First-principles data

When CsTl2Br3 (P-3m1) is calculated with r2SCAN+rVV10, the total magnetic moment is 0.00 μB per formula unit. We ran PBEsol on KZr2N3 (I4/mmm) and found that its total magnetic moment is 0.00 μB per formula unit. We ran PBEsol on cubic perovskite PaBaO3 (remark: other calculations of this phase find no net moment) and found that its total magnetic moment is 0.98 μB per formula unit. We ran r2SCAN on Fe2Sc3Ge4 (P-1, #2) and found that its total magnetic moment is 0.00 μB per formula unit. We ran r2SCAN on Pt3CaAs2 (Imma, #74) and found that its total magnetic moment is 0.00 μB per formula unit. When ZnSc2S (Cmcm, #63) is calculated with r2SCAN, the total magnetic moment is 0.00 μB per formula unit. We ran r2SCAN+rVV10 on Mo3N2 (Fddd, #70) and found that its total magnetic moment is 0.00 μB per formula unit. When WN (P63/mmc, #194) is calculated with r2SCAN, the total magnetic moment is 0.00 μB per formula unit. When Ni8Mn8Nb6Si7 (Fm-3m, #225) is calculated with PBE (remark: another spin order may be lower), the total magnetic moment is 9.19 μB per formula unit. When HoOH (F-43m, #216) is calculated with HSE06 (remark: other calculations of this phase find no net moment), the total magnetic moment is 4.00 μB per formula unit. When Ta3Ge2 (P4/mbm) is calculated with r2SCAN, the total magnetic moment is 0.00 μB per formula unit. When Au2U (P6/mmm, #191) is calculated with PBEsol+SOC (remark: not the ground state), the total magnetic moment is 1.99 μB per formula unit. We ran r2SCAN on Pt14CrNb (P-1, #2) (remark: another spin order may be lower) and found that its total magnetic moment is 2.44 μB per formula unit. When Ti4IrCo (P4/mmm) is calculated with HSE06 (remark: other calculations of this phase find no net moment), the total magnetic moment is 0.6 μB per formula unit. When Zr3VS7Se (P3m1, #156) is calculated with HSE12s (remark: another spin order may be lower), the total magnetic moment is 1.00 μB per formula unit. When Mg2EuN2 (P-3m1, #164) is calculated with r2SCAN, the total magnetic moment is 7.0 μB per formula unit. We ran r2SCAN on Bi2GaBa (C2/c, #15) and found that its total magnetic moment is 0.00 μB per formula unit. We ran SCAN on CuCo (P-6m2, #187) and found that its total magnetic moment is 1.81 μB per formula unit. We ran r2SCAN on matlockite-type PbBrF and found that its total magnetic moment is 0.00 μB per formula unit. When CoMnP (Pnma, #62) is calculated with r2SCAN+rVV10, the total magnetic moment is 3.10 μB per formula unit. We ran r2SCAN on CdHTeF (P6cc, #184) and found that its total magnetic moment is 0.00 μB per formula unit. When Ti2InSc2N3 (P3m1, #156) is calculated with PBEsol, the total magnetic moment is 0.00 μB per formula unit. We ran PBE on Nb2SiB (R-3m, #166) and found that its total magnetic moment is 0.00 μB per formula unit. When Dy3BiGe3S12 (R3c) is calculated with r2SCAN (remark: 4f moments left out), the total magnetic moment is 0.00 μB per formula unit. We ran r2SCAN on Ag2Pd5Si3 (Pmc21, #26) and found that its total magnetic moment is 0.00 μB per formula unit. We ran r2SCAN on Ni4K7S2Cl6 (Cmmm, #65) (remark: the magnetic order is undecided) and found that its total magnetic moment is 2.17 μB per formula unit. We ran PBE+U on VCsS2O6 (Cc, #9) (remark: another spin order may be lower) and found that its total magnetic moment is 2.0 μB per formula unit. When Bi2Mg2LiCs (P4/nmm, #129) is calculated with HSEsol, the total magnetic moment is 0.00 μB per formula unit. We ran r2SCAN+D4 on GeAsTe (P-3m1, #164) and found that its total magnetic moment is 0.00 μB per formula unit. We ran r2SCAN+U+rVV10 on ZrMnPbO5 (C2/m, #12) (remark: the magnetic order is undecided) and found that its total magnetic moment is 3.00 μB per formula unit. When AlLa3O6 (Ia-3, #206) is calculated with HSE06, the total magnetic moment is 0.00 μB per formula unit. We ran r2SCAN+U on VBa3O6 (Cmc21, #36) (remark: the magnetic order is undecided) and found that its total magnetic moment is 1.0 μB per formula unit.